r2SCAN predicts that triclinic Al2CdZn2Se6 (space group P1) has an average ε∞ of 5.741 and a n_avg (long-wavelength limit, mean over directions) of 2.396. PBEsol predicts that cubic ZnCa3O4 (space group Pm-3m) (remark: doubtful) has an average ε∞ of 4.917 and a n_avg (long-wavelength limit, mean over directions) of 2.217.